Computed values

SevenNet-l3i5 (machine-learned potential) gives Li₃Co₂VO₆ (space group C2/m) a volume of the conventional unit cell of 210.2 Å³ and a number of formula units Z of 2. r²SCAN+D4 predicts that HSI (space group P21) has a volume of the conventional unit cell (Z = 2) of 148.4 Å³. r2SCAN meta-GGA predicts that Y2Ni6Ge3 (space group P-62m) has a volume of the conventional unit cell (Z = 1) of 166.1 Å³. r²SCAN+rVV10 predicts that CaC2-I (space group I4/mmm) has a volume of the conventional unit cell of 94.74 Å³ and a number of formula units Z of 2. r2SCAN meta-GGA gives LiZnC₁₂ (space group P6/mmm) (remark: doubtful: it relaxed to a cell whose proportions differ from the given one's by over 8%) a volume of the conventional unit cell (Z = 1) of 167.3 Å³. r²SCAN+U gives CrTiO₃ (space group Pna2₁) a volume of the conventional unit cell of 198.2 Å³ and a number of formula units Z of 4. r2SCAN meta-GGA predicts that FrScS₂ (space group I4̄2d) has a volume of the conventional unit cell of 557.0 Å³ and a number of atoms in the cell of 16. PET-OMat-S (machine-learned potential) gives CsRbHCl (space group R3m) a volume of the conventional unit cell (hexagonal axes, Z = 3) of 431.4 Å³ and a volume per atom of 35.95 Å³.